DFT results

[r2SCAN meta-GGA] La₅Ru₂Bi (I4/mcm, No. 140): net moment = 0.00 μB/atom
[r²SCAN+U] Rb₂NiRh₃F₁₂ (R3̄m, No. 166): energy of formation = -2.15 eV/atom